formula	symmetry	case	functional	result
K2UZr2S6	C2/m	-	r²SCAN+rVV10	N(EF) with SOC 0.38 per eV per atom
C14 HfAl2	P6_3/mmc, No. 194	(10-12) facet	DFT-r2SCAN	WF 4.06 eV